| Formula | Space group | Theory | Result |
|---|---|---|---|
| Zr2Pd5Pt | Pbam | r²SCAN | Zr 4d orbital occupancy per atom 2.8; EF-referenced center of mass of the occupied Zr 4d partial DOS -4.25 eV; Pd 4d orbital occupancy per atom 9.2; EF-referenced center of mass of the occupied Pd 4d partial DOS -4.25 eV; Pt 5d orbital occupancy per atom 9.0; EF-referenced center of mass of the occupied Pt 5d partial DOS -4.53 eV |
| ScMnCa2O6 | P2_1/c, #14 | r2SCAN+U | Mn 3d orbital occupancy per atom 4.7; EF-referenced center of mass of the occupied Mn 3d partial DOS -3.70 eV; Sc 3d orbital occupancy per atom 1.3; EF-referenced center of mass of the occupied Sc 3d partial DOS -2.47 eV; O 2p orbital occupancy per atom 5.0; EF-referenced center of mass of the occupied O 2p partial DOS -1.91 eV |
| BiSrS3 | P2_12_12_1, #19 | r2SCAN+rVV10 | Bi 6s orbital occupancy per atom 1.9; centre of gravity of the occupied Bi 6s states with respect to the top of the valence band -10.22 eV; Bi 6p orbital occupancy per atom 2.2; S 3p orbital occupancy per atom 4.8; centre of gravity of the occupied S 3p states with respect to the top of the valence band -2.28 eV |
| Mo2Ho2C3 | C2/m, #12 | r²SCAN | Ho 5d orbital occupancy per atom 2.0; Mo 4d orbital occupancy per atom 5.0; EF-referenced center of mass of the occupied Mo 4d partial DOS -3.36 eV; C 2p orbital occupancy per atom 3.2; EF-referenced center of mass of the occupied C 2p partial DOS -3.69 eV |
| AmTi2O6 | C2/m | r²SCAN | O 2p orbital occupancy per atom 4.8; centre of gravity of the occupied O 2p states with respect to the top of the valence band -2.92 eV |
| C12H18Cd3N12O2S4 | P-1, #2 | r2SCAN+rVV10 | N 2p orbital occupancy per atom 3.3; centre of gravity of the occupied N 2p states with respect to the top of the valence band -5.01 eV; H 1s orbital occupancy per atom 0.6; centre of gravity of the occupied H 1s states with respect to the top of the valence band -6.32 eV; S 3p orbital occupancy per atom 4.5; centre of gravity of the occupied S 3p states with respect to the top of the valence band -1.88 eV |
| UTlRb2Te4 | P2/m, #10 | r2SCAN+rVV10 | U 5f orbital occupancy per atom 2.9; EF-referenced center of mass of the occupied U 5f partial DOS -0.80 eV; Te 5s orbital occupancy per atom 1.7; EF-referenced center of mass of the occupied Te 5s partial DOS -10.26 eV; Te 5p orbital occupancy per atom 4.5; EF-referenced center of mass of the occupied Te 5p partial DOS -1.75 eV |
| SnNi6Sb | P4/mmm, #123 | r²SCAN | Sb 5s orbital occupancy per atom 1.6; EF-referenced center of mass of the occupied Sb 5s partial DOS -11.10 eV; Sb 5p orbital occupancy per atom 3.5; EF-referenced center of mass of the occupied Sb 5p partial DOS -5.55 eV |
| Sr5RhAg2 | C2/c | r²SCAN | Rh 4d orbital occupancy per atom 9.2; EF-referenced center of mass of the occupied Rh 4d partial DOS -1.56 eV; Ag 4d orbital occupancy per atom 9.9; EF-referenced center of mass of the occupied Ag 4d partial DOS -4.96 eV |
| SnMgAg2Te4 | I-4, #82 | r2SCAN+rVV10 | Ag 4d orbital occupancy per atom 9.9; centre of gravity of the occupied Ag 4d states with respect to the top of the valence band -3.77 eV; Sn 5s orbital occupancy per atom 1.4; centre of gravity of the occupied Sn 5s states with respect to the top of the valence band -8.13 eV; Sn 5p orbital occupancy per atom 2.2; Te 5s orbital occupancy per atom 1.8 |
| CoY2La | Cmcm, #63 | r²SCAN | Co 3d orbital occupancy per atom 7.9; EF-referenced center of mass of the occupied Co 3d partial DOS -1.64 eV |
| Mn6CoNi | P4/mmm | r²SCAN | Mn 3d orbital occupancy per atom 5.7; EF-referenced center of mass of the occupied Mn 3d partial DOS -3.35 eV; Co 3d orbital occupancy per atom 7.9; EF-referenced center of mass of the occupied Co 3d partial DOS -2.23 eV; Ni 3d orbital occupancy per atom 8.9; EF-referenced center of mass of the occupied Ni 3d partial DOS -2.38 eV |
| CsBiCdTe3 | Cmcm | r2SCAN+rVV10 | Cs 5p orbital occupancy per atom 6.0; centre of gravity of the occupied Cs 5p states with respect to the top of the valence band -8.28 eV; Bi 6s orbital occupancy per atom 2.0; centre of gravity of the occupied Bi 6s states with respect to the top of the valence band -10.42 eV; Bi 6p orbital occupancy per atom 2.5; Cd 4d orbital occupancy per atom 10 |
| C14H12CoN4 | C2/c, #15 | r2SCAN+rVV10 | Co 3d orbital occupancy per atom 7.3; centre of gravity of the occupied Co 3d states with respect to the top of the valence band -2.23 eV; C 2p orbital occupancy per atom 2.8; centre of gravity of the occupied C 2p states with respect to the top of the valence band -5.23 eV; N 2p orbital occupancy per atom 3.4; centre of gravity of the occupied N 2p states with respect to the top of the valence band -5.14 eV |
| GaScO3 | R-3, #148 | r²SCAN | Sc 3d orbital occupancy per atom 1.2; centre of gravity of the occupied Sc 3d states with respect to the top of the valence band -2.24 eV; Ga 4s orbital occupancy per atom 0.5; centre of gravity of the occupied Ga 4s states with respect to the top of the valence band -5.22 eV; Ga 4p orbital occupancy per atom 0.7; centre of gravity of the occupied Ga 4p states with respect to the top of the valence band -3.16 eV |
| GaCuBrCl3 | P1, #1 | r2SCAN+rVV10 | Cu 3d orbital occupancy per atom 9.8; centre of gravity of the occupied Cu 3d states with respect to the top of the valence band -0.42 eV; Ga 4s orbital occupancy per atom 0.9; centre of gravity of the occupied Ga 4s states with respect to the top of the valence band -9.41 eV; Ga 4p orbital occupancy per atom 1.5; Br 4p orbital occupancy per atom 5.3 |
| Al3PtPd3Si | R3, #146 | r²SCAN | Si 3p orbital occupancy per atom 2.8; EF-referenced center of mass of the occupied Si 3p partial DOS -5.01 eV |
| Ga9As8N | P1, #1 | r²SCAN | As 4p orbital occupancy per atom 3.6; centre of gravity of the occupied As 4p states with respect to the top of the valence band -3.08 eV; N 2p orbital occupancy per atom 4.1; centre of gravity of the occupied N 2p states with respect to the top of the valence band -4.34 eV |
| C4H2N5NaO | P21/c | r2SCAN+rVV10 | C 2p orbital occupancy per atom 2.6; centre of gravity of the occupied C 2p states with respect to the top of the valence band -4.87 eV; O 2p orbital occupancy per atom 5.1; centre of gravity of the occupied O 2p states with respect to the top of the valence band -2.53 eV; N 2p orbital occupancy per atom 3.4; centre of gravity of the occupied N 2p states with respect to the top of the valence band -2.71 eV |
| C2H6Te2 | C2/c, #15 | r2SCAN+rVV10 | C 2p orbital occupancy per atom 3.5; centre of gravity of the occupied C 2p states with respect to the top of the valence band -5.29 eV; H 1s orbital occupancy per atom 0.6; centre of gravity of the occupied H 1s states with respect to the top of the valence band -5.74 eV; Te 5s orbital occupancy per atom 1.8; centre of gravity of the occupied Te 5s states with respect to the top of the valence band -10.49 eV |
| InCu4Ho | F-43m, #216 | r²SCAN | Ho 5d orbital occupancy per atom 2.4; EF-referenced center of mass of the occupied Ho 5d partial DOS -3.13 eV; Cu 3d orbital occupancy per atom 9.7; EF-referenced center of mass of the occupied Cu 3d partial DOS -3.22 eV; In 5s orbital occupancy per atom 1.2; EF-referenced center of mass of the occupied In 5s partial DOS -6.33 eV |
| Ni6Ca5Ge6 | Im-3m, #229 | r²SCAN | Ni 3d orbital occupancy per atom 9.0; EF-referenced center of mass of the occupied Ni 3d partial DOS -1.78 eV; Ge 4s orbital occupancy per atom 1.6; EF-referenced center of mass of the occupied Ge 4s partial DOS -8.83 eV; Ge 4p orbital occupancy per atom 3.5; EF-referenced center of mass of the occupied Ge 4p partial DOS -3.06 eV |
| In2Pt9Rh | P4/mmm, #123 | r²SCAN | Rh 4d orbital occupancy per atom 8.1; EF-referenced center of mass of the occupied Rh 4d partial DOS -2.80 eV; Pt 5d orbital occupancy per atom 9.0; EF-referenced center of mass of the occupied Pt 5d partial DOS -3.34 eV; In 5s orbital occupancy per atom 1.1; EF-referenced center of mass of the occupied In 5s partial DOS -6.87 eV |
| PuInNa2Te4 | P2/m, #10 | r2SCAN+rVV10 | In 5s orbital occupancy per atom 1.1; EF-referenced center of mass of the occupied In 5s partial DOS -5.83 eV; In 5p orbital occupancy per atom 1.7; Pu 6d orbital occupancy per atom 2.1; Pu 5f orbital occupancy per atom 5.3; EF-referenced center of mass of the occupied Pu 5f partial DOS -0.94 eV |
| FeLaGe3 | I4mm, #107 | r²SCAN | La 5d orbital occupancy per atom 2.2; EF-referenced center of mass of the occupied La 5d partial DOS -3.03 eV; La 4f orbital occupancy per atom 0.2; EF-referenced center of mass of the occupied La 4f partial DOS -1.60 eV; Fe 3d orbital occupancy per atom 6.9; EF-referenced center of mass of the occupied Fe 3d partial DOS -2.07 eV |
| PuAcPbO6 | P-31c, #163 | r2SCAN+U | O 2p orbital occupancy per atom 4.5; centre of gravity of the occupied O 2p states with respect to the top of the valence band -2.26 eV |
| Hf2Pd2GaBi | I-42d | r²SCAN | Ga 4p orbital occupancy per atom 2.6; centre of gravity of the occupied Ga 4p states with respect to the top of the valence band -2.18 eV; Bi 6s orbital occupancy per atom 1.6; centre of gravity of the occupied Bi 6s states with respect to the top of the valence band -11.89 eV; Bi 6p orbital occupancy per atom 3.6; centre of gravity of the occupied Bi 6p states with respect to the top of the valence band -3.57 eV |
| Pt5FeV4 | P4/mmm, #123 | r²SCAN | V 3d orbital occupancy per atom 3.9; EF-referenced center of mass of the occupied V 3d partial DOS -1.94 eV; Fe 3d orbital occupancy per atom 6.5; EF-referenced center of mass of the occupied Fe 3d partial DOS -3.22 eV; Pt 5d orbital occupancy per atom 8.9; EF-referenced center of mass of the occupied Pt 5d partial DOS -4.40 eV |
| FeCrAs4 | P2/m, #10 | r²SCAN | As 4p orbital occupancy per atom 3.4; EF-referenced center of mass of the occupied As 4p partial DOS -3.30 eV |
| Zn2Pt9Sb | P4/mmm, #123 | r²SCAN | Sb 5p orbital occupancy per atom 3.0; EF-referenced center of mass of the occupied Sb 5p partial DOS -5.78 eV |
| Ta2TiSb | P4_2/mmc, #131 | r²SCAN | Sb 5p orbital occupancy per atom 3.5; EF-referenced center of mass of the occupied Sb 5p partial DOS -4.42 eV |
| InAu4Y2Ca | R-3m, #166 | r²SCAN | Y 4d orbital occupancy per atom 2.2; EF-referenced center of mass of the occupied Y 4d partial DOS -2.77 eV; Au 5d orbital occupancy per atom 9.7; EF-referenced center of mass of the occupied Au 5d partial DOS -4.88 eV; In 5s orbital occupancy per atom 1.3; EF-referenced center of mass of the occupied In 5s partial DOS -5.65 eV |